## MoSi4C5 (R3m)
LDA results
mean density of states in a window of roughly ±0.2 eV centred on E_F: 0.136 states/eV per atom

## Sr3V2Se7 (I4/mmm), at 1.5 GPa
r²SCAN results
net magnetization: 0.2 μB/atom

## Gd₂Ir₂Be (Immm)
r²SCAN results
net magnetization: 2.9 μB/atom

## BaYCuSe₃ (Cmcm), at a temperature of 600 K
r2SCAN+rVV10 results
median mean free path Λ of thermal energy carriers: 9.0 nm
median speed of heat-carrying phonons: 2.0 km/s
median τ_ph (heat carriers): 4.9 ps